Simulation summary

Compound	Symmetry	Case	Method	Result
monoclinic Ag2 Al2 S6 Sn1	C2/m	-	r2SCAN	mean Bader basin volume (Ag) 27.9 Å³; mean Bader basin volume (Al) 4.7 Å³; mean Bader basin volume (Sn) 14.1 Å³; mean Bader basin volume (S) 27.2 Å³
orthorhombic As1 Co1 Rh1(100)	Pnma	terminated by Rh over Co	r2SCAN	work function 4.53 eV